Computed values

| crystal | symmetry | theory | result |
|---|---|---|---|
| BiY₈Sb₅ | I4̄ | r2SCAN+rVV10 | resistivity–mean free path product along the worst axis 58.0 ×10⁻¹⁶ Ω m²; transport spin polarisation 35 % |
| ordered MgIn₂.₅Ga₀.₅ | Cmcm | r2SCAN | resistivity–mean free path product along the worst axis 12.8 ×10⁻¹⁶ Ω m² |
| GaCu₂Ca | R3̄m | r2SCAN | resistivity–mean free path product along the worst axis 28.0 ×10⁻¹⁶ Ω m² |
| Sn₃CuCa | Cmmm | r2SCAN | resistivity–mean free path product along the worst axis 60.0 ×10⁻¹⁶ Ω m² |